Simulation summary

Zr₂CoGa₃ [No. 194]
functional: r2SCAN
NN Co–Ga separation: 2.56 angstrom
NN Zr–Ga separation: 2.97 angstrom

BaPdPbSn₂ [No. 107]
functional: r2SCAN
NN Pd–Sn separation: 2.70 angstrom
NN Pd–Pb separation: 2.75 angstrom
NN Ba–Pb separation: 3.65 angstrom

Nb₃Ni₂Pt₃ [No. 71]
functional: r2SCAN
NN Nb–Ni separation: 2.59 angstrom
NN Ni–Pt separation: 2.65 angstrom
nearest-neighbour spacing d(Pt–Pt): 2.80 angstrom
NN Nb–Pt separation: 2.81 angstrom

Tl₂BiSbS₄ [No. 74]
functional: r2SCAN+rVV10
NN Sb–S separation: 2.80 angstrom
NN Bi–S separation: 2.85 angstrom
NN Tl–S separation: 3.08 angstrom